Simulation summary

PET-OMATPES (a learned potential that was trained on r²SCAN), at its own relaxed structure and not DFT's predicts that B20 PtAl [P213] has a unit cell volume of 116.0 Å³, a number of formula units Z of 4 and a volume per atom of 14.50 Å³.

DFT-PBEsol gives SSe2Zn3 [P3m1, trigonal] a unit cell volume of 255.6 Å³ and a number of formula units Z of 2.

MACE-MPA-0 (machine-learned potential) predicts that Fe3Al2 intermetallic [Fdd2, orthorhombic] has a unit cell volume (Z = 8) of 495.6 Å³ and a volume per atom of 12.39 Å³.

DFT-PBEsol predicts that La2RuAlO6 [I4/m] has a unit cell volume (20 atoms) of 228.7 Å³.

DFT-PBEsol gives Cs13Fe2O5 [P321] a unit cell volume (20 atoms) of 1278 Å³ and a volume per atom of 63.89 Å³.

PBE+D3(BJ) predicts that B1 magnesium selenide has a unit cell volume (8 atoms) of 159.3 Å³.

PET-OMat-S (machine-learned potential) gives the magnesium zinc telluride Mg3Zn4Te7 [R3m, rhombohedral] a unit cell volume (hexagonal axes, Z = 3) of 1328 Å³ and a volume per atom of 31.63 Å³.

HSE12s predicts that ErRu2Sn intermetallic [I4/mmm, tetragonal] has a unit cell volume of 138.4 Å³ and a number of atoms in the cell of 8.